DFT results

Crystal  Symmetry  Functional  Magnetic moment per atom [μB per atom]
Cs₂RbAuF₆  I4/mmm  r²SCAN+rVV10  0.0
MgH  Fm-3m  DFT (PBE)  0.0